r2SCAN gives melilite-type MgCa2Ge2O7 a conduction-band effective mass of 0.45 m_0.

HSE06 gives Ag2CdGeSeTe3 (Cm) a conduction-band effective mass of 0.08 m_0.

r2SCAN predicts that Th2H2Se3 (#71) has a conduction-band effective mass of 1.00 m_0.

r²SCAN+rVV10 gives RhBa8As3Cl4 (#166) a conduction-band effective mass of 1.20 m_0.